First-principles data

With DFT-HSE06, we obtain for Pd$_{6}$Sc$_{2}$B (Fm$\bar{3}$m) a cell volume V of 539.4 Å³ and a number of formula units Z of 4.
With PBE+U, we obtain for MoW$_{3}$Gd$_{9}$P (P6$_{3}$/mmc) a unit cell volume (28 atoms) of 719.3 Å³.
Calculations on BaNd2PdO5 (P4/mbm) with DFT-r2SCAN yield a unit-cell volume of 270.7 Å³, a number of atoms in the cell of 18 and a volume per atom of 15.04 Å³.
With DFT-r2SCAN, we obtain for BiHgBaK (F$\bar{4}$3m) a volume of the unit cell of 594.8 Å³ and a number of atoms in the cell of 16.
Calculations on Al2TaNbO8 (Cm) with DFT-r2SCAN yield a conventional cell volume of 282.2 Å³, a number of formula units Z of 2 and a volume per atom of 11.76 Å³.
Calculations on Ir$_{3}$Mo$_{3}$Ge$_{2}$Si (P$\bar{6}$) with DFT (LDA) yield a conventional cell volume (9 atoms) of 130.1 Å³.
With DFT-r2SCAN, we obtain for Cu$_{4}$Sr$_{2}$GeSi$_{3}$ (P$\bar{4}$m2) a unit cell volume of 175.4 Å³ and a number of formula units Z of 1.
Calculations on Sn$_{2}$CdPbS$_{4}$ (C2/m) with DFT-PBEsol yield a volume of the unit cell (16 atoms) of 373.9 Å³ and a volume per atom of 23.37 Å³.
With rSCAN, we obtain for In$_{4}$PAsSb$_{2}$ (P3m1) a volume of the unit cell of 247.6 Å³ and a number of formula units Z of 1.
With r²SCAN+rVV10, we obtain for CrBaF$_{8}$ (P$\bar{1}$) a unit-cell volume (10 atoms) of 129.9 Å³ and a volume per atom of 12.99 Å³.
Calculations on cubic niobium(III) nitride with DFT-r2SCAN yield a unit cell volume of 85.54 Å³ and a number of formula units Z of 4.
Calculations on Ta$_{2}$CaSr$_{3}$O$_{9}$ (P$\bar{3}$m1) with r²SCANh yield a cell volume V of 209.4 Å³, a number of atoms in the cell of 15 and a volume per atom of 13.96 Å³.
With vdW-DF-cx, we obtain for HfZrCO (R3m) a unit-cell volume (hexagonal axes, Z = 3) of 148.5 Å³.
Calculations on NbMoSi (P3m1) with DFT-r2SCAN yield a unit-cell volume of 49.78 Å³ and a number of atoms in the cell of 3.
With r²SCAN+rVV10, we obtain for RuCs$_{2}$I$_{6}$ (I4/mmm) a volume of the unit cell of 724.7 Å³, a number of formula units Z of 2 and a volume per atom of 40.26 Å³.
With r²SCAN+U, we obtain for alpha-V2O5 (Pmmn) a unit cell volume (Z = 2) of 178.8 Å³.